r²SCAN+rVV10 predicts that the Co1 Si1 Sr1 (100) surface in No. 129 (5.8 Å film) has a surface energy γ of 1.32 J/m^2.

r2SCAN meta-GGA predicts that the Ge3 O12 Te2 (10-10) surface in No. 174 has a surface energy γ of 0.76 J/m^2.